tetragonal AgZn2MnSe4 (space group I-42m, tetragonal) by r²SCAN -> isochoric molar heat capacity at 50 K 77.6 J/(mol K), isochoric molar heat capacity at 100 K 140.8 J/(mol K), isochoric molar heat capacity at 200 K 180.8 J/(mol K), isochoric molar heat capacity at 298 K 190.4 J/(mol K), isochoric molar heat capacity at 600 K 197.6 J/(mol K), isochoric molar heat capacity at 1000 K 198.4 J/(mol K)
trigonal Sr3Ga3SbSi2O14 (space group P321, trigonal) by r²SCAN -> isochoric molar heat capacity at 50 K 76 J/(mol K), isochoric molar heat capacity at 100 K 186 J/(mol K), isochoric molar heat capacity at 200 K 329 J/(mol K), isochoric molar heat capacity at 298 K 414 J/(mol K), isochoric molar heat capacity at 600 K 518 J/(mol K), isochoric molar heat capacity at 1000 K 552 J/(mol K)
trigonal Ba3MnSn2O9 (space group P-3m1, trigonal) by r²SCAN+U -> isochoric molar heat capacity at 50 K 50 J/(mol K), isochoric molar heat capacity at 100 K 144 J/(mol K), isochoric molar heat capacity at 200 K 258 J/(mol K), isochoric molar heat capacity at 298 K 309 J/(mol K), isochoric molar heat capacity at 600 K 354 J/(mol K), isochoric molar heat capacity at 1000 K 368 J/(mol K)
tetragonal Ba2CuTeO6 (space group I4/mmm, tetragonal) by r²SCAN -> isochoric molar heat capacity at 50 K 44 J/(mol K), isochoric molar heat capacity at 100 K 105 J/(mol K), isochoric molar heat capacity at 200 K 173 J/(mol K), isochoric molar heat capacity at 298 K 205 J/(mol K), isochoric molar heat capacity at 600 K 236 J/(mol K), isochoric molar heat capacity at 1000 K 244 J/(mol K)
orthorhombic Nd2WO6 (space group P2_12_12_1, orthorhombic) by r²SCAN -> isochoric molar heat capacity at 50 K 35.1 J/(mol K), isochoric molar heat capacity at 100 K 80.1 J/(mol K), isochoric molar heat capacity at 200 K 141.3 J/(mol K), isochoric molar heat capacity at 298 K 174.6 J/(mol K), isochoric molar heat capacity at 600 K 208.8 J/(mol K), isochoric molar heat capacity at 1000 K 218.7 J/(mol K)
Li4Al3Ge3O12I sodalite by r²SCAN -> isochoric molar heat capacity at 50 K 62 J/(mol K), isochoric molar heat capacity at 100 K 156 J/(mol K), isochoric molar heat capacity at 200 K 308 J/(mol K), isochoric molar heat capacity at 298 K 402 J/(mol K), isochoric molar heat capacity at 600 K 515 J/(mol K), isochoric molar heat capacity at 1000 K 550 J/(mol K)
trigonal ZnSiTeO6 (space group P-31c, trigonal) by r²SCAN -> isochoric molar heat capacity at 50 K 17.1 J/(mol K), isochoric molar heat capacity at 100 K 49.5 J/(mol K), isochoric molar heat capacity at 200 K 108.9 J/(mol K), isochoric molar heat capacity at 298 K 150.3 J/(mol K), isochoric molar heat capacity at 600 K 199.8 J/(mol K), isochoric molar heat capacity at 1000 K 215.1 J/(mol K)
Cs2AgBiCl6 double perovskite by r²SCAN+rVV10 -> isochoric molar heat capacity at 50 K 149 J/(mol K), isochoric molar heat capacity at 100 K 204 J/(mol K), isochoric molar heat capacity at 200 K 235 J/(mol K), isochoric molar heat capacity at 298 K 242 J/(mol K), isochoric molar heat capacity at 600 K 248 J/(mol K), isochoric molar heat capacity at 1000 K 249 J/(mol K)
hexagonal AsF5 (space group P6_3/mmc, hexagonal) by r²SCAN+rVV10 -> isochoric molar heat capacity at 50 K 44.4 J/(mol K), isochoric molar heat capacity at 100 K 64.8 J/(mol K), isochoric molar heat capacity at 200 K 94.2 J/(mol K), isochoric molar heat capacity at 298 K 113.4 J/(mol K), isochoric molar heat capacity at 600 K 137.4 J/(mol K), isochoric molar heat capacity at 1000 K 144.6 J/(mol K)
monoclinic Cu2Al6O5(BO3)4 (space group Cm, monoclinic) by r²SCAN -> isochoric molar heat capacity at 50 K 35 J/(mol K), isochoric molar heat capacity at 100 K 125 J/(mol K), isochoric molar heat capacity at 200 K 307 J/(mol K), isochoric molar heat capacity at 298 K 435 J/(mol K), isochoric molar heat capacity at 600 K 609 J/(mol K), isochoric molar heat capacity at 1000 K 676 J/(mol K)
triclinic NiInF6 (space group P-1, triclinic) by r²SCAN+U -> isochoric molar heat capacity at 50 K 29.6 J/(mol K), isochoric molar heat capacity at 100 K 77.6 J/(mol K), isochoric molar heat capacity at 200 K 137.6 J/(mol K), isochoric molar heat capacity at 298 K 164.8 J/(mol K), isochoric molar heat capacity at 600 K 189.6 J/(mol K), isochoric molar heat capacity at 1000 K 196.0 J/(mol K)
hexagonal Zr6AlTe2 (space group P-62m, hexagonal) by r²SCAN -> isochoric molar heat capacity at 50 K 73.8 J/(mol K), isochoric molar heat capacity at 100 K 151.2 J/(mol K), isochoric molar heat capacity at 200 K 198.9 J/(mol K), isochoric molar heat capacity at 298 K 211.5 J/(mol K), isochoric molar heat capacity at 600 K 221.4 J/(mol K), isochoric molar heat capacity at 1000 K 223.2 J/(mol K)
orthorhombic HoCuS2 (space group Pnma, orthorhombic) by r²SCAN -> isochoric molar heat capacity at 50 K 32.0 J/(mol K), isochoric molar heat capacity at 100 K 60.8 J/(mol K), isochoric molar heat capacity at 200 K 85.2 J/(mol K), isochoric molar heat capacity at 298 K 92.8 J/(mol K), isochoric molar heat capacity at 600 K 98.0 J/(mol K), isochoric molar heat capacity at 1000 K 99.2 J/(mol K)
γ-TeO2 (space group P212121) by r²SCAN -> isochoric molar heat capacity at 50 K 13.8 J/(mol K), isochoric molar heat capacity at 100 K 29.4 J/(mol K), isochoric molar heat capacity at 200 K 48.6 J/(mol K), isochoric molar heat capacity at 298 K 58.5 J/(mol K), isochoric molar heat capacity at 600 K 69.6 J/(mol K), isochoric molar heat capacity at 1000 K 72.9 J/(mol K) [experimental value: TeO2 (P41212): heat capacity 63.9 J/(mol K) (298 K)]
rhombohedral Ag4Sn3Se8 (space group R-3m, rhombohedral) by r²SCAN+rVV10 -> isochoric molar heat capacity at 50 K 174 J/(mol K), isochoric molar heat capacity at 100 K 290 J/(mol K), isochoric molar heat capacity at 200 K 350 J/(mol K), isochoric molar heat capacity at 298 K 363 J/(mol K), isochoric molar heat capacity at 600 K 370 J/(mol K), isochoric molar heat capacity at 1000 K 374 J/(mol K)
Ca5SeS4 (space group C2/m) by r²SCAN -> isochoric molar heat capacity at 50 K 45 J/(mol K), isochoric molar heat capacity at 100 K 139 J/(mol K), isochoric molar heat capacity at 200 K 212 J/(mol K), isochoric molar heat capacity at 298 K 231 J/(mol K), isochoric molar heat capacity at 600 K 245 J/(mol K), isochoric molar heat capacity at 1000 K 248 J/(mol K)